Calculated properties

## CaFe<sub>5</sub>O<sub>7</sub> in P2<sub>1</sub>/m
r2SCAN+U results
electron effective mass: 3.00 m_e

## Pt<sub>3</sub>In<sub>2</sub> in P6<sub>3</sub>/mmc, (10-10) surface plane, terminated by Pt<sub>2</sub>In<sub>3</sub> over 4 Pt
r²SCAN results
surface energy: 1.31 J/m2

## Hf<sub>2</sub>NbB<sub>6</sub> in P6/mmm
PET-MAD-S 1.6 (machine-learned potential) results
bulk modulus: 212 GPa

## Ti5NiRh4 in P4/mmm
r²SCAN results
states at the Fermi level: 1.10 per eV per atom

## Ca<sub>3</sub>Ir<sub>4</sub>Sn<sub>4</sub> in I-43m
r²SCAN results
shear modulus: 28.5 GPa
Young's modulus: 78.8 GPa
Poisson ratio: 0.38
density: 8.83 g/cm³
hydrostatic bulk modulus: 111 GPa
universal anisotropy index: 0.71

## Zr<sub>2</sub>Mn<sub>2</sub>C<sub>3</sub> in C2/m
r2SCAN + spin-orbit coupling results
magnetic anisotropy constant: 0.40 MJ/m³
magnetic anisotropy energy: 0.11 meV per magnetic atom

## LiC<sub>3</sub>H<sub>2</sub>N<sub>7</sub>·H<sub>2</sub>O in P-1
r2SCAN+rVV10 results
magnetic moment: 0.00 μB/atom

## Mg<sub>14</sub>ZrAl in P-6m2
r²SCAN results
nearest neighbours (Mg–Al): 3.06 Å
nearest neighbours (Mg–Mg): 3.07 Å
nearest neighbours (Mg–Zr): 3.13 Å

## Fe<sub>2</sub>Ga<sub>2</sub>O<sub>5</sub> in P-3m1, spins ferromagnetic
PBEsol+SOC results
density of states within about 0.4 eV of the Fermi level: 0.415 states/eV per atom
largest spin moment on one atom: 3.651 μB
largest orbital moment on one atom, in size: 0.055 μB

## MoSBr in F-43m
r²SCAN results
electrons per atom (filled shells, Mo 4d): 5.1
band centre from the valence band top (filled shells, Mo 4d): -2.68 eV
electrons per atom (filled shells, S 3p): 4.2
band centre from the valence band top (filled shells, S 3p): -3.76 eV
electrons per atom (filled shells, Br 4p): 5.3
band centre from the valence band top (filled shells, Br 4p): -3.76 eV

## Zr<sub>3</sub>Ru<sub>4</sub>Sb in R-3m, (01-12) surface plane, terminated by half a plane of Zr over 2 Ru
r²SCAN results
work function: 3.01 eV

## K2Li4PSb in Pmm2
HSE06 results
formation energy: -0.62 eV/atom